Computed values

Crystal & Symmetry & System & Theory & Result \\
\hline
BaCu6P2 & P4/mmm, #123 & - & DFT-r2SCAN & nearest neighbours (Cu–P) 2.29 Å; nearest neighbours (Cu–Cu) 2.51 Å; nearest neighbours (Ba–P) 3.41 Å \\
Rb2Pd3Se4 & Fddd, #70 & v_Pd center, site at 0.12 0.12 0.12, multiplicity 8, Wyckoff letter a & DFT-HSE06 & transition level above valence band (-1/-2) 1.17 eV; transition level below conduction band (-1/-2) 0.46 eV \\
Sr2IrCu3Ge4 & P-4m2 & - & DFT-r2SCAN & field gradient Vzz (Sr) -1.07 ×10²¹ V/m²; field gradient's asymmetry (Sr) 0.97; quadrupole coupling size (Sr) 7.88 MHz; highest NQR line (Sr) 1.21 MHz \\
ScPd2AgAl2 & P-3m1, #164 & - & DFT-r2SCAN & resistivity times mean free path along worst axis 14.6 ×10⁻¹⁶ Ω m² \\
Na2Sb5O3(SCN)2F9 & P-1 & - & DFT-HSE06 & theoretical band gap 4.06 eV \\
Mo2Ni6Ir & Fmmm, #69 & - & DFT-r2SCAN & mean Bader charge (Mo) 0.74 e; mean Bader charge (Ni) -0.13 e; mean Bader charge (Ir) -0.74 e \\
Mn2PdPt & Cmmm, #65 & - & DFT-r2SCAN & bulk modulus 163 GPa \\
Cd3UO6 & R-3, #148 & - & DFT-r2SCAN & volume 14.5 Å³ per atom \\
SrBiSbO6 & P-31c, #163 & absolute temperature 600 K & DFT-r2SCAN & lattice thermal conductivity 3.2 W/(m K); isotopically pure lattice thermal conductivity 3.2 W/(m K); lattice thermal conductivity in 100 nm grains 2.5 W/(m K); lattice thermal diffusivity 1.3 mm²/s; isochoric heat capacity 2.52 MJ/(m³ K); heat capacity weighted anharmonic linewidth percent of frequency 2.8 \\
ZrPd4Zn2In & P4/mmm, #123 & - & DFT-r2SCAN & unscreened plasma energy of free electrons 5.28 eV; least unscreened plasma energy over polarisations 4.02 eV; lowest plasmon 12.54 eV; sunlight absorbed by an opaque piece 43 %; daylight through a 10 nm film 32 %; width of hyperbolic range 0.00 eV \\
Hf5Ge3N & P63/mcm & - & DFT-r2SCAN & theoretical band gap with spin-orbit coupling 0.00 eV \\
Mg2ZnSeS2 & Cmc2_1, #36 & v_Zn center & r2SCAN with HSE06 band edges & unpaired electrons (charge +2) 0.00; unpaired electrons (charge 0) 0.00; unpaired electrons (charge -1) 1; unpaired electrons (charge -2) 0.00 \\
Ag12Al5In & P-62m, #189 & - & DFT-HSE06 & theoretical band gap 0.00 eV \\
Ag2SnAs2 & P-3m1, #164 & - & SevenNet-0 (machine-learned potential) & energy of formation 0.04 eV per atom \\
Rb5CuBiSb & R3m, #160 & - & DFT-r2SCAN & energy of formation -0.43 eV per atom \\
V2Be3Zn & P6_3/mmc, #194 & (11-23) facet & DFT-PBEsol & surface energy 2.93 J/m² \\